cubic CsHgBr₃ (space group Pm3̄m, cubic); r²SCAN+rVV10; bulk modulus 31 GPa